First-principles data

r2SCAN run on TiV6Mn2 in C2/m finished: stiffness coefficient c11 = 332 GPa, stiffness coefficient c12 = 122 GPa, stiffness coefficient c13 = 153 GPa, stiffness coefficient c22 = 365 GPa, stiffness coefficient c23 = 141 GPa, stiffness coefficient c33 = 315 GPa
r2SCAN shifted to the HSE06 gap run on Ce2N2Se in P63/mmc finished: long-wavelength refractive index = 3.17, electronic contribution to the dielectric constant = 10.0, real part of the complex refractive index at 589 nm = 4.39, birefringence in the long-wavelength limit = 0.104, double refraction for 589 nm light = 0.089, direct absorption onset at α = 1 μm⁻¹ = 2.10 eV
HSE06 run on ZrTeSe in P63mc finished: calculated smallest valence-to-conduction band separation at the same k-point = 0.96 eV, calculated Eg^SOC = 0.00 eV
r2SCAN+rVV10 run on PtSeS in P21/m finished: square root of the per-axis mean-square displacement (MSD) of Pt at 0 K = 0.029 angstrom, square root of the per-axis mean-square displacement (MSD) of Se at 0 K = 0.038 angstrom, square root of the per-axis mean-square displacement (MSD) of S at 0 K = 0.046 angstrom